Computed values

compound & symmetry & theory & result \\
\hline
GaS2 & P1 & LDA & conventional cell volume (Z = 2) 122.6 Å³; volume per atom 20.43 Å³ \\
Ti2SnPb3O9 & Cmmm & revPBE & conventional cell volume 401.8 Å³; number of formula units Z 2 \\
Zn6AgSc & Amm2 & r2SCAN & conventional cell volume 751.8 Å³; number of atoms in the cell 48 \\
M'-YTaO4 & P2/c & PBE & conventional cell volume 150.7 Å³; number of formula units Z 2; volume per atom 12.56 Å³ \\
MgInGa4S8 & F-43m & HSE06 & conventional cell volume (Z = 4) 1121 Å³ \\
Cs4OCl2 & I4/mmm & N12 & conventional cell volume 580.0 Å³; number of formula units Z 2 \\
Al2NiNb & I-4m2 & PBE & conventional cell volume (Z = 2) 118.7 Å³; volume per atom 14.84 Å³ \\
NbCrGaO6 & P42nm & r2SCAN & conventional cell volume (Z = 2) 186.5 Å³ \\
Sn5SiGe6 & P31m & LDA & conventional cell volume 321.0 Å³; number of formula units Z 1; volume per atom 26.75 Å³ \\
ordered Ga0.8Al0.2N & R3m & HSE06 & conventional cell volume (hexagonal axes, 30 atoms) 335.3 Å³ \\
NiCo2Fe & P4/mmm & r2SCAN & conventional cell volume (Z = 1) 43.80 Å³ \\
SnGe2Te6 & C2/c & AM05 & conventional cell volume (36 atoms) 1274 Å³ \\
Mg3Zn2STe4 & R3m & r2SCAN & conventional cell volume (hexagonal axes) 886.8 Å³; number of formula units Z 3 \\
CuAl3 & P4/mmm & MACE-MPA-0 (machine-learned potential) & conventional cell volume 60.24 Å³; number of formula units Z 1 \\
Cs2TeCl4I2 & I4/mmm & PET-OMat-S (machine-learned potential) & conventional cell volume 729.0 Å³; number of atoms in the cell 18 \\
MoTi2S2Se4 & P3m1 & r²SCAN+rVV10 & conventional cell volume 192.5 Å³; number of atoms in the cell 9 \\
Mg2SrN2 & P63/mmc & HSE06 & conventional cell volume (10 atoms) 142.0 Å³ \\
CuMo6Se8 & R-3 & r2SCAN & conventional cell volume (hexagonal axes) 925.2 Å³; number of atoms in the cell 45 \\
ordered AlSb0.5As0.5 & P3m1 & PBE+D3(BJ) & conventional cell volume 103.5 Å³; number of atoms in the cell 4 \\
Ga4SnCdO8 & F-43m & PBEsol & conventional cell volume 668.1 Å³; number of formula units Z 4; volume per atom 11.93 Å³ \\
SnCd2SeS3 & P1 & r2SCAN & conventional cell volume (7 atoms) 186.3 Å³ \\
IrCaO3 & C2/m & r2SCAN & conventional cell volume 482.4 Å³; number of formula units Z 8 \\
Nb4Ti & C2/m & PBEsol & conventional cell volume (Z = 2) 172.9 Å³ \\
AgScSe2 & P-3m1 & PBEsol & conventional cell volume 83.07 Å³; number of atoms in the cell 4 \\